DFT results

When SrNb₄O₈ (strontium niobium oxide) (space group Cm) is calculated with r2SCAN meta-GGA, the Sr 4d contribution to N(EF) in states per eV per Sr atom is 0.063, the Nb 4d contribution to N(EF) in states per eV per Nb atom is 0.40 and the O 2p contribution to N(EF) in states per eV per O atom is 0.043.
We ran r2SCAN+rVV10 on La₃BiTe₂ (lanthanum bismuth telluride) (space group P3̄m1) and found that its La 5d contribution to N(EF) in states per eV per La atom is 0.75, its La 4f contribution to N(EF) in states per eV per La atom is 0.17, its Bi 6s contribution to N(EF) in states per eV per Bi atom is 0.003, its Bi 6p contribution to N(EF) in states per eV per Bi atom is 0.083, its Te 5s contribution to N(EF) in states per eV per Te atom is 0.004 and its Te 5p contribution to N(EF) in states per eV per Te atom is 0.062.
When La6As5F (space group C2/m) is calculated with r2SCAN+rVV10, the La 5d contribution to N(EF) in states per eV per La atom is 0.49, the La 4f contribution to N(EF) in states per eV per La atom is 0.067, the As 4s contribution to N(EF) in states per eV per As atom is 0.001, the As 4p contribution to N(EF) in states per eV per As atom is 0.064 and the F 2p contribution to N(EF) in states per eV per F atom is 0.024.
We ran r2SCAN meta-GGA on the Sc-Mg-Cu-In compound ScMgCu₄In₂ (space group P4/mmm) and found that its Sc 3d contribution to N(EF) in states per eV per Sc atom is 0.74, its Cu 3d contribution to N(EF) in states per eV per Cu atom is 0.067, its In 5s contribution to N(EF) in states per eV per In atom is 0.029 and its In 5p contribution to N(EF) in states per eV per In atom is 0.34.
When the Ta-Pd-Cu compound TaPdCu (space group P6̄m2) is calculated with r2SCAN meta-GGA, the Ta 5d contribution to N(EF) in states per eV per Ta atom is 1.22, the Pd 4d contribution to N(EF) in states per eV per Pd atom is 0.33 and the Cu 3d contribution to N(EF) in states per eV per Cu atom is 0.11.
We ran r2SCAN+rVV10 on La₈As₃Se₅ (space group R3̄m) and found that its La 5d contribution to N(EF) in states per eV per La atom is 0.53, its La 4f contribution to N(EF) in states per eV per La atom is 0.10, its As 4s contribution to N(EF) in states per eV per As atom is 0.001, its As 4p contribution to N(EF) in states per eV per As atom is 0.057 and its Se 4p contribution to N(EF) in states per eV per Se atom is 0.050.
When the Ti-Ni-Pd compound Ti₂Ni₃Pd₃ (space group Pmmm) is calculated with r2SCAN meta-GGA, the Ti 3d contribution to N(EF) in states per eV per Ti atom is 0.57, the Ni 3d contribution to N(EF) in states per eV per Ni atom is 0.11 and the Pd 4d contribution to N(EF) in states per eV per Pd atom is 0.045.
When Ti2Fe3Ir (space group P63/mmc) is calculated with r2SCAN meta-GGA, the Ti 3d contribution to N(EF) in states per eV per Ti atom is 1.07, the Fe 3d contribution to N(EF) in states per eV per Fe atom is 0.69 and the Ir 5d contribution to N(EF) in states per eV per Ir atom is 0.63.
When LaAu2AlGe (space group P4/nmm) is calculated with r2SCAN meta-GGA, the La 5d contribution to N(EF) in states per eV per La atom is 0.60, the La 4f contribution to N(EF) in states per eV per La atom is 0.096, the Au 5d contribution to N(EF) in states per eV per Au atom is 0.083, the Al 3p contribution to N(EF) in states per eV per Al atom is 0.27, the Ge 4s contribution to N(EF) in states per eV per Ge atom is 0.027 and the Ge 4p contribution to N(EF) in states per eV per Ge atom is 0.32.
When ordered MgZr₀.₅Ti₀.₅ (space group P4mm) is calculated with r2SCAN meta-GGA, the Zr 4d contribution to N(EF) in states per eV per Zr atom is 0.57 and the Ti 3d contribution to N(EF) in states per eV per Ti atom is 1.00.
When the Ta-Co-Ru compound TaCoRu (space group P6₃/mmc) is calculated with r2SCAN meta-GGA, the Ta 5d contribution to N(EF) in states per eV per Ta atom is 0.40, the Co 3d contribution to N(EF) in states per eV per Co atom is 0.62 and the Ru 4d contribution to N(EF) in states per eV per Ru atom is 0.43.
When Rh₂TaSi (rhodium tantalum silicide) (space group Cmcm) is calculated with r2SCAN meta-GGA, the Rh 4d contribution to N(EF) in states per eV per Rh atom is 0.30, the Ta 5d contribution to N(EF) in states per eV per Ta atom is 0.48 and the Si 3p contribution to N(EF) in states per eV per Si atom is 0.22.
We ran r2SCAN meta-GGA on LaIrB (lanthanum iridium boride) (space group Cmce) and found that its La 5d contribution to N(EF) in states per eV per La atom is 0.63, its La 4f contribution to N(EF) in states per eV per La atom is 0.080, its Ir 5d contribution to N(EF) in states per eV per Ir atom is 0.25 and its B 2p contribution to N(EF) in states per eV per B atom is 0.25.
We ran r2SCAN meta-GGA on LaY2PdPt2Sn3 (space group Amm2) and found that its La 5d contribution to N(EF) in states per eV per La atom is 0.37, its La 4f contribution to N(EF) in states per eV per La atom is 0.040, its Y 4d contribution to N(EF) in states per eV per Y atom is 0.36, its Pd 4d contribution to N(EF) in states per eV per Pd atom is 0.14, its Pt 5d contribution to N(EF) in states per eV per Pt atom is 0.14 and its Sn 5s contribution to N(EF) in states per eV per Sn atom is 0.037.
We ran r2SCAN meta-GGA on Zr2Zn3Ga3 (space group Pmmm) and found that its Zr 4d contribution to N(EF) in states per eV per Zr atom is 0.62, its Zn 3d contribution to N(EF) in states per eV per Zn atom is 0.010, its Ga 4s contribution to N(EF) in states per eV per Ga atom is 0.010 and its Ga 4p contribution to N(EF) in states per eV per Ga atom is 0.14.
We ran r2SCAN meta-GGA on LiB (lithium boride) (space group P6₃/mmc) and found that its B 2p contribution to N(EF) in states per eV per B atom is 0.31.
When the Ca-Sc-In compound Ca₂ScIn₃ (space group Cmmm) is calculated with r2SCAN meta-GGA, the Ca 3d contribution to N(EF) in states per eV per Ca atom is 0.30, the Sc 3d contribution to N(EF) in states per eV per Sc atom is 0.89, the In 5s contribution to N(EF) in states per eV per In atom is 0.036 and the In 5p contribution to N(EF) in states per eV per In atom is 0.35.
When ScFeNi₂C (scandium iron nickel carbide) (space group P4/mmm) is calculated with r2SCAN meta-GGA, the Sc 3d contribution to N(EF) in states per eV per Sc atom is 0.29, the Fe 3d contribution to N(EF) in states per eV per Fe atom is 0.50, the Ni 3d contribution to N(EF) in states per eV per Ni atom is 0.53 and the C 2p contribution to N(EF) in states per eV per C atom is 0.32.
We ran r2SCAN+rVV10 on Cr₂AsTe₆ (space group P3̄1m) and found that its Cr 3d contribution to N(EF) in states per eV per Cr atom is 0.19, its As 4s contribution to N(EF) in states per eV per As atom is 0.034, its As 4p contribution to N(EF) in states per eV per As atom is 0.18, its Te 5s contribution to N(EF) in states per eV per Te atom is 0.012 and its Te 5p contribution to N(EF) in states per eV per Te atom is 0.45.
We ran r2SCAN meta-GGA on ordered Hf₁.₅Ti₀.₅Rh (space group P4mm) and found that its Hf 5d contribution to N(EF) in states per eV per Hf atom is 0.49, its Ti 3d contribution to N(EF) in states per eV per Ti atom is 0.67 and its Rh 4d contribution to N(EF) in states per eV per Rh atom is 0.55.
We ran r2SCAN+rVV10 on Sr₃YSe₄ (strontium yttrium selenide) (space group Cmmm) and found that its Sr 4d contribution to N(EF) in states per eV per Sr atom is 0.28, its Y 4d contribution to N(EF) in states per eV per Y atom is 0.95 and its Se 4p contribution to N(EF) in states per eV per Se atom is 0.036.
When the Y-Mg-Co compound Y₇Mg₂Co₂ (space group Imm2) is calculated with r2SCAN meta-GGA, the Y 4d contribution to N(EF) in states per eV per Y atom is 0.83 and the Co 3d contribution to N(EF) in states per eV per Co atom is 0.25.
We ran r2SCAN meta-GGA on EuAu₂AlSi (europium gold aluminum silicide) (space group P4/nmm) and found that its Eu 5d contribution to N(EF) in states per eV per Eu atom is 0.43, its Eu 4f contribution to N(EF) in states per eV per Eu atom is 0.93, its Au 5d contribution to N(EF) in states per eV per Au atom is 0.090, its Al 3p contribution to N(EF) in states per eV per Al atom is 0.32 and its Si 3p contribution to N(EF) in states per eV per Si atom is 0.37.
We ran r2SCAN meta-GGA on LaNi₂Si₂N (space group I4/mmm) and found that its La 5d contribution to N(EF) in states per eV per La atom is 0.58, its La 4f contribution to N(EF) in states per eV per La atom is 0.16, its Ni 3d contribution to N(EF) in states per eV per Ni atom is 0.59, its Si 3p contribution to N(EF) in states per eV per Si atom is 0.29 and its N 2p contribution to N(EF) in states per eV per N atom is 0.15.
When Sr2MnPd3Ge4 (space group P-4m2) is calculated with r2SCAN meta-GGA, the Sr 4d contribution to N(EF) in states per eV per Sr atom is 0.34, the Mn 3d contribution to N(EF) in states per eV per Mn atom is 0.39, the Pd 4d contribution to N(EF) in states per eV per Pd atom is 0.25, the Ge 4s contribution to N(EF) in states per eV per Ge atom is 0.043 and the Ge 4p contribution to N(EF) in states per eV per Ge atom is 0.46.
When SrPd3Si (space group Imma) is calculated with r2SCAN meta-GGA, the Sr 4d contribution to N(EF) in states per eV per Sr atom is 0.21, the Pd 4d contribution to N(EF) in states per eV per Pd atom is 0.22 and the Si 3p contribution to N(EF) in states per eV per Si atom is 0.66.
When the Ca-Mg-Ga compound Ca₂Mg₃Ga (space group R3̄m) is calculated with r2SCAN meta-GGA, the Ca 3d contribution to N(EF) in states per eV per Ca atom is 0.75, the Ga 4s contribution to N(EF) in states per eV per Ga atom is 0.046 and the Ga 4p contribution to N(EF) in states per eV per Ga atom is 0.60.
When MnN (manganese nitride) (space group P6₃/mmc) is calculated with r2SCAN meta-GGA, the Mn 3d contribution to N(EF) in states per eV per Mn atom is 0.49 and the N 2p contribution to N(EF) in states per eV per N atom is 0.22.
We ran r2SCAN meta-GGA on CaYCu3 (space group Cmcm) and found that its Ca 3d contribution to N(EF) in states per eV per Ca atom is 0.52, its Y 4d contribution to N(EF) in states per eV per Y atom is 1.14 and its Cu 3d contribution to N(EF) in states per eV per Cu atom is 0.074.
We ran r2SCAN meta-GGA on the Co-Ni compound Co₂Ni₃ (space group Fdd2) and found that its Co 3d contribution to N(EF) in states per eV per Co atom is 1.00 and its Ni 3d contribution to N(EF) in states per eV per Ni atom is 0.89.
We ran r2SCAN meta-GGA on the Mo-Ni-Au compound MoNi₆Au (space group P4/mmm) and found that its Mo 4d contribution to N(EF) in states per eV per Mo atom is 0.53, its Ni 3d contribution to N(EF) in states per eV per Ni atom is 0.40 and its Au 5d contribution to N(EF) in states per eV per Au atom is 0.20.
We ran r2SCAN meta-GGA on the Nb-Ru-Zn compound Nb₂RuZn₃ (space group P6₃/mmc) and found that its Nb 4d contribution to N(EF) in states per eV per Nb atom is 1.07, its Ru 4d contribution to N(EF) in states per eV per Ru atom is 1.06 and its Zn 3d contribution to N(EF) in states per eV per Zn atom is 0.025.